Simulation summary

* MgSbSe₃ (space group R3̄): HSE06+D3 volume of the conventional unit cell (hexagonal axes, 30 atoms) 809.4 Å³